First-principles data

* LaMoO₄ (space group C2/c): r2SCAN+U ratio of bulk to shear moduli (K/G) 2.40, P-wave velocity VP 5.83 km s⁻¹, transverse speed of sound 3.02 km s⁻¹, average sound speed v_avg 3.38 km s⁻¹, Debye temperature TD 420 K, theoretical minimum κL 1.2 W m-1 K-1